Simulation summary

Calculations on YV6Ge6 in P6/mmm with r²SCAN yield an electron–phonon mass-enhancement parameter λ of 0.18, a share of the total EPC constant due to the three lowest-frequency phonon branches of 17 %, a Tc of 0.00 K, an anisotropic Tc of 0.00 K, a Sommerfeld constant γ including the electron-phonon factor (1 + λ) of 10 mJ/(K² mol of formula units) and an electronic density of states N(EF) for both spin directions of 0.28 per eV per atom. Calculations on CaPu4O12 in C2/m with r²SCAN+U yield a Vzz at the Ca nucleus of 2.19 ×10²¹ V/m², a Ca-site field-gradient asymmetry parameter of 0.82, a magnitude of CQ(Ca) of 2.16 MHz and a position of the highest-frequency peak in the calcium NQR spectrum of 0.430 MHz. Calculations on NH4LiPO3F in P21/c with r²SCAN+rVV10 and r²SCAN yield a Raman shift of the strongest line of 3211 cm-1, a percentage of the total Raman spectral area in the strongest line of 16, an absolute Raman efficiency of the dominant peak of 43 ×10⁻⁹ per cm per sr, a total Raman scattering efficiency of 270 ×10⁻⁹ per cm per sr and an average electronic dielectric constant of 2.32. With r²SCAN, we obtain for ZnCr2Se4 in Fd-3m a Vzz at the Zn nucleus of 0.00 ×10²¹ V/m², a Vzz at the Cr nucleus of -0.89 ×10²¹ V/m², a Cr-site field-gradient asymmetry parameter of 0.00, a magnitude of CQ(Cr) of 3.23 MHz, a position of the highest-frequency peak in the chromium NQR spectrum of 1.62 MHz and a Vzz at the Se nucleus of 7.26 ×10²¹ V/m². With r²SCAN, we obtain for Mg3V2O8 in R-3m (T = 300 K) a 50% thermal conductivity accumulation frequency of 93 cm-1 and a 90% thermal conductivity accumulation frequency of 271 cm-1. Calculations on Mg2VN3 in C2/c with r²SCAN yield an orientationally averaged effective hole mass (harmonic average) of 0.503 m_0. With r²SCAN+rVV10, we obtain for La2Si2I in Imma a ρλ product along the least favorable axis of 180 ×10⁻¹⁶ Ω m². Calculations on Ca4Bi2O9 in P-3c1 with r²SCAN+rVV10 yield a density ρ of 5.59 g cm⁻³, an energy above the convex hull of competing phases of 14 meV per atom and a cohesive energy of 4.95 eV/atom. Calculations on LaScO3/KNbO3 on KNbO3(001) with a dielectric-dependent hybrid+SOC (remark: this method failed a lab check: barrier for electrons) yield a ΔEc (KNbO3 relative to LaScO3) of -3.205 eV. Calculations on K3Ti8O17 in Cm with r²SCAN+U yield an energy above the convex hull of 0.0 meV per atom and a density ρ of 3.55 g cm⁻³. As measured, K3Ti8O17 (C2/m) has a density of 3.57 g/cm³ (single crystal, X-ray density, X-ray diffraction). With r²SCAN, we obtain for Ca3Ir4Ga4 in I-43m a small-sphere absorption in water over the 400–700 nm range of 26 μm²/μm³ and a small-sphere absorption in water over the 700–1350 nm range of 6.2 μm²/μm³. Calculations on HgTe in F-43m (temperature: 300) with HSE06 (remark: without scattering by electrons) yield a highest principal lattice thermal conductivity at 300 K from the Peierls–Boltzmann equation with the HSE06 hybrid functional of 2.37 W m-1 K-1, an average isotopically pure lattice thermal conductivity at 300 K (BTE, HSE06) of 2.39 W m-1 K-1, a lattice thermal conductivity κa at 300 K (Boltzmann transport, HSE06 hybrid functional) of 2.37 W m-1 K-1, a b-axis lattice thermal conductivity at 300 K (HSE06, phonon BTE) of 2.37 W m-1 K-1 and a lattice part of the thermal conductivity parallel to c at 300 K (Boltzmann transport theory, HSE06 hybrid DFT) of 2.37 W m-1 K-1. In the lab, HgTe (F-43m) shows a thermal conductivity of 2.1 W/(m K) (zincblende, polycrystal, 293 K, lattice part) and a thermal conductivity of 2 W/(m K) (298 K, undoped). With r²SCAN, we obtain for Ba2As2O7 in P-1 an enthalpy of formation of -2.28 eV/atom. Calculations on alpha-BaAlF5 with r²SCAN (remark: signs depend on the cell's orientation) yield a second-order non-linear optical coefficient d14 of -0.14 pm/V. With HSE06, we obtain for ScHfTaO6 in P-31c ((0001) biaxial strain, ε = -0.75%) a computed bandgap energy of 5.20 eV. Calculations on As3Se2 in R-3m with phonons alone in r²SCAN, at 300 K (remark: relaxed again to a c axis 12% longer than its try's) yield an electronic mean free path ℓ at T = 300 K from r²SCAN, with any spin–orbit coupling correction included of 4.3 nm and a ρph(300 K) from r2SCAN with any SOC correction of 68.46 μΩ-cm. With r²SCAN, we obtain for V4CrRu3 in Pmmm an electronic density of states at the Fermi level N(EF) of 0.80 per eV per atom. With r²SCAN, we obtain for Na2Nb4O7(SeO3)4 in P-1 a single-crystal elastic constant C44 of 28.4 GPa, a single-crystal elastic constant C55 of 32.7 GPa, a single-crystal elastic constant C66 of 35.7 GPa, a single-crystal elastic constant C14 of 4.1 GPa, a single-crystal elastic constant C15 of 1.9 GPa and a single-crystal elastic constant C16 of -10.9 GPa. With r²SCAN, we obtain for Na3GaI4 in I4/mmm (-1.5% uniaxial strain along [110]) a computed bandgap energy of 2.27 eV. Calculations on ZrAuZn11 in C2/m with r²SCAN yield a small-sphere absorption in water over the 400–700 nm range of 10 μm²/μm³ and a small-sphere absorption in water over the 700–1350 nm range of 4.5 μm²/μm³. Calculations on Cmcm InI(010) on I4/mmm Ca4Sb2O(001) with r²SCAN+rVV10 yield a work per unit area to separate the interface into two free surfaces of 0.60 J/m^2, a closest atomic contact across the interface of 3.15 angstrom and an interface dipole potential of 0.11 eV. With r²SCAN+rVV10, we obtain for CuBrCl4 in C2/c a volume per atom of 27.9 Å³ per atom. With r²SCAN+rVV10, we obtain for CuGaGeTe4 in I-4 a single-crystal elastic constant C11 of 60.9 GPa, a single-crystal elastic constant C12 of 30.0 GPa, a single-crystal elastic constant C13 of 28.6 GPa, a single-crystal elastic constant C33 of 60.3 GPa, a single-crystal elastic constant C44 of 30.6 GPa and a single-crystal elastic constant C66 of 34.9 GPa. Calculations on interstitial H in Y2ZnO4 in C2/m (in the growth that favours it most) with r²SCAN with HSE06 band edges yield a formation energy (charge +1, Fermi level at VBM) of -1.79 eV and a formation energy (charge -1, Fermi level at VBM) of 3.68 eV.